Calculated properties

Ba3HfTi2O9 [P-3m1] by r2SCAN, of the electrons alone, at long wavelengths → refractive index anisotropy (Δn) 0.007, refractive index 2.312
Mg3AgZn8 [P3m1] by r2SCAN meta-GGA → electric field gradient Vzz at Ag 1.88 ×10²¹ V/m², EFG asymmetry parameter η at the Ag site 0.00
yttrium cobaltite [Pnma], magnesium replacing yttrium (Mg_Y), Δμ from equilibrium with the host's decomposition products by r2SCAN with HSE06 band edges (remark: further charges may be stable) → formation energy (charge 0, Fermi level at VBM) 2.99 eV, formation energy (charge -1, Fermi level at VBM) 3.31 eV
La3Se2S [Immm] by r2SCAN+rVV10 → wavelength of the dip in reflectivity 550 nm, reflectivity at the bottom of the spectral dip 19 %
PaHI6 [C2/m] by r2SCAN+rVV10 → valence-band separation Ev1 − Ev2 0.35 eV
IrPtB [Fdd2] by r2SCAN meta-GGA → real dielectric function ε1(633 nm) -1.0, imaginary permittivity ε″ at 633 nm 18
K2MoOF5 [I4mm] by optB88-vdW → cell volume per atom 15.8 Å³/atom
In7Bi [Fm-3m] by r2SCAN meta-GGA → ratio of absorption cross-section to particle volume for a small sphere suspended in water at wavelengths of 400 to 700 nm 5.2 μm²/μm³, ratio of absorption cross-section to particle volume for a small sphere suspended in water at wavelengths of 700 to 1350 nm 1.4 μm²/μm³
LiSr2(CN2)I3 [Fd-3m] by r2SCAN meta-GGA → energy above the ground-state hull 0.0 meV per atom, cohesive energy Ec 4.33 eV/atom, density 4.45 g/cm³, SOC-corrected formation energy -1.422 eV/atom
ferroelectric LiTaO3 [R3c], interstitial N by r2SCAN with HSE06 band edges → (1−/3−) thermodynamic transition level above the valence band edge 4.05 eV, (1−/3−) thermodynamic transition level below the conduction band edge 1.33 eV
MgCd3Se4 [P-43m] by r2SCAN+rVV10 → density 5.06 g/cm³, E_hull (compound itself excluded from the hull) 8 meV per atom, cohesive energy Ec 2.98 eV/atom
ordered Ge0.4375Si0.5625 [Pm] by r2SCAN meta-GGA → C44 48.4 GPa, C55 76.8 GPa, C66 76.5 GPa, C15 0.2 GPa, C25 0.1 GPa, C35 0.0 GPa
amorphous SiO2, V on Si's site, mean over sites by HSE06 hybrid DFT (remark: this method failed its lab check; a learned potential made the glass; HSE06 spreads holes too much in silica; often metastable) → (1−/2−) thermodynamic transition level above the valence band edge 7.94 eV, (1−/2−) thermodynamic transition level below the conduction band edge -0.45 eV
HoNiSb(100)/InBr(010) stack by r2SCAN+rVV10 with HSE06 band edges (remark: 4f levels left out) → valence band offset ΔEv (positive if lower in InBr) 0.12 eV, conduction band offset ΔEc (positive if lower in InBr) -0.77 eV
EuGe2-type CaSi2 [P-3m1] by r2SCAN meta-GGA → shear modulus μ 39.0 GPa, elastic modulus 97.6 GPa, ν 0.25, density 2.49 g/cm³, bulk modulus (K) 60.7 GPa, universal anisotropy factor AU 1.5 [experiment: CaSi2 (C12, R-3m): density = 2.5 g/cm³]
YNi4Si [Cmmm], on the lattice of YNi4Al by DFT (PBEsol) → EPC constant λ 0.282, electron MFP at 300 K 7.401 nm
Tl-2212 (Tl2212) by HSE06+D3 → formation energy from the elements -1.62 eV/atom
delafossite YbAgO2(01-12) surface, O termination above YbAg by r2SCAN meta-GGA → surface energy σ 0.80 J/m²
SbAs3N4O4 [P1] by DFT (PBEsol) → compression modulus 34 GPa
Y2RhPt3Ga4 [P-4m2] by r2SCAN meta-GGA → Y-4d N(EF) per eV per Y atom 0.94, Rh-4d N(EF) per eV per Rh atom 0.42, Pt-5d N(EF) per eV per Pt atom 0.29, Ga-4s N(EF) per eV per Ga atom 0.061, Ga-4p N(EF) per eV per Ga atom 0.55
C11H14Cl2F4N2OOs [P-1] by r2SCAN+rVV10 → absolute value of the spin moment μS at the Os site (SOC included) 0.92 μB, total spin mag. moment incl. SO coupling 1.90 μB per formula unit
PtLi2In [P4/mmm] by HSE06 hybrid DFT → DOS within ~0.2 eV of EF 0.311 states/eV per atom, mean carrier speed at the Fermi energy 8.885 10⁵ m/s
NiHfF6 [R-3] by r2SCAN+U → antiferromagnetic transition temperature 3.4 K, mean-field ordering temperature 4.5 K, paramagnetic Curie–Weiss temperature -4.6 K, width of the magnon spectrum 1.2 meV, maximum magnon propagation speed 0.81 km s⁻¹
Tm5Ir4Si10 [P4/mbm] by r2SCAN meta-GGA → bare plasma frequency ωpl 2.91 eV, rms Fermi velocity ⟨v_F²⟩^(1/2) 4.03 ×10⁵ m/s, ρ0 × λ 25.0 ×10⁻¹⁶ Ω m², ħω_p,min 1.97 eV, maximum Drude plasma frequency 4.20 eV, ρλ along the most favorable axis 12.8 ×10⁻¹⁶ Ω m²